Formula, Symmetry, Functional, Result
triclinic Co3ZnRb2F12, #2, r2SCAN+U, hull distance 17 meV per atom; theoretical density 3.93 g/cm³
tetragonal CuSr4O5, #82, r²SCAN, maximum on-site magnetic moment 0.59 Bohr magnetons; volume magnetization μ_0M 0.00 T; energy gain of the FM state over the most stable alternative spin configuration -1 meV per magnetic atom